First-principles data

Within r2SCAN meta-GGA, Cs2Tl2ZnF6 [#12] is found to have a distance to the next valence band of 0.20 eV.
Within r2SCAN meta-GGA, Hf6CrIn2 [#189] is found to have a formation energy of -0.12 eV per atom.